First-principles data

Calculations on monoclinic PtHf2Se4Te2 (Cm) with HSE06+D3 yield a unit-cell volume (Z = 2) of 463.4 Å³.
With MS-B86bl, we obtain for orthorhombic SnSrO3 (Imma) a conventional cell volume of 273.8 Å³, a number of atoms in the cell of 20 and a volume per atom of 13.69 Å³.
With N12, we obtain for monoclinic Hg4Cd2S3Se3 (Cm) a unit-cell volume (24 atoms) of 654.4 Å³.
Calculations on orthorhombic CoRbGe2O6 (Cmcm) with r2SCAN+rVV10 yield a cell volume of 560.4 Å³, a number of formula units Z of 4 and a volume per atom of 14.01 Å³.
With AM05, we obtain for 1T-TiTe2 (P-3m1) a unit cell volume of 77.25 Å³ and a number of formula units Z of 1.
Calculations on KF (Pm-3m) with PET-MAD-S 1.6 (machine-learned potential) yield a cell volume V (Z = 1) of 32.25 Å³ and a volume per atom of 16.13 Å³.
With r2SCAN, we obtain for monoclinic Al2ReMo2Nb3 (C2) a unit cell volume of 256.3 Å³ and a number of formula units Z of 2.
With r2SCAN+rVV10, we obtain for orthorhombic Sn2Se3 (Pnma) a unit cell volume of 558.4 Å³ and a number of formula units Z of 4.